First-principles data

Within r²SCAN, MgFePdPt (F-43m, cubic) is found to have a theoretical band gap of 0.00 eV.